Computed values

Au2Ag3 (Immm, no. 71)
functional: r²SCAN
lattice parameter along the a axis: 2.906 Å
lattice parameter b: 4.123 Å
c-axis length: 14.52 Å
mass per unit volume: 13.70 g/cm^3
mean nearest-neighbor separation: 2.895 Å
shortest interatomic distance: 2.893 Å

CdInAsS (R3m, no. 160), conduction-band electrons
functional: HSE06 + SOC
thermopower at 600 K for a doping level of 1e+18 cm⁻³: -273 μV K⁻¹
thermopower at 600 K for a doping level of 1e+19 cm⁻³: -112 μV K⁻¹

petedunnite (CaZnSi2O6) (C2/c)
functional: r²SCAN
Ca-projected mean phonon frequency: 212 cm^-1
Zn-projected mean phonon frequency: 177 cm^-1
Si-projected mean phonon frequency: 584 cm^-1
O-projected mean phonon frequency: 502 cm^-1

KSnBr3 (Cmcm, no. 63)
functional: HSE
computed smallest valence-to-conduction band separation at the same k-point: 2.89 eV
computed band gap with SOC: 2.58 eV
computed min. direct gap (incl. SOC): 2.73 eV

WPd2Ag (P4/mmm, no. 123)
functional: r²SCAN
N(EF) including spin-orbit coupling: 0.47 per eV per atom

CrZrO4 (P1, no. 1)
functional: r²SCAN+U
electron effective mass at 11° from the normal to the ac plane: 10 m_e
mn* at 13° to the bc-plane normal: 13 m_e
electron m* at 15° relative to the c axis: 22 m_e

α-Al2O3, Y replacing Al paired with a missing O atom
functional: r²SCAN
relative energy of the most stable configuration found at 3.22 Å separation (q = +2, closest pair set to zero): 0.98 eV
relative energy of the most stable configuration found at 3.43 Å separation (q = +2, closest pair set to zero): 1.09 eV
relative energy of the most stable configuration found at 3.56 Å separation (q = +2, closest pair set to zero): 0.90 eV
relative energy of the most stable configuration found at 3.86 Å separation (q = +2, closest pair set to zero): 0.74 eV
relative energy of the most stable configuration found at 4.16 Å separation (q = +2, closest pair set to zero): 0.27 eV
relative energy of the most stable configuration found at 4.33 Å separation (q = +2, closest pair set to zero): 0.67 eV

MgSnS2 (P63mc, no. 186)
functional: r²SCAN+rVV10+SOC
ΔEf: -1.0 eV per atom

Rb2NaNpF6 (P-1, no. 2)
functional: r²SCAN
Np spin moment magnitude (with SOC): 3.29 μB
net spin magnetisation including spin-orbit coupling: 3.88 μB per formula unit

K(HF)(H2PO4) (P21/c, no. 14), holes
functional: r²SCAN + SOC
remark: The holes are so heavy that they may hop rather than move in bands, which the calculation assumes
highest power factor normalised by the relaxation time at 900 K: 6.2 ×10¹⁰ W/(m K² s)

Sr2Sn3O8 (P63mc, no. 186)
functional: r²SCAN
electron density-of-states effective mass: 0.37 m_e
conduction band effective density of states Nc at room temperature: 5.6e+18 per cm³
energy offset of the second conduction band from the first: 0.90 eV
mh*: 8.3 m_e
DOS effective mass m*_DOS (holes): 17 m_e
300 K effective density of valence-band states NV: 1.7e+21 per cm³

LiBa2CuAs2 (P-6m2, no. 187), constrained to the LiBa2CuP2 lattice
functional: evGW@r²SCAN
computed min. direct gap: 0.912 eV

FeRhF6 (R-3, no. 148)
functional: r²SCAN + SOC
spin contribution to the magnetization: 0.60 T

Ba4Pt2I (R-3m)
functional: r²SCAN+rVV10
width of the energy range where the principal components of Re ε differ in sign: 0.26 eV
interband ε2 averaged over 800–2500 nm: 15

ZrNiP (P63/mmc, no. 194)
functional: r²SCAN
volume-specific absorption cross-section σ_abs/V of a small sphere in H₂O (400–700 nm): 13 μm²/μm³
volume-specific absorption cross-section σ_abs/V of a small sphere in H₂O (700–1350 nm): 7.0 μm²/μm³

α-Sr2VO4 (I4/mmm), (001) surface, 12.6 Å film
functional: r²SCAN
surface energy: 0.7 J m-2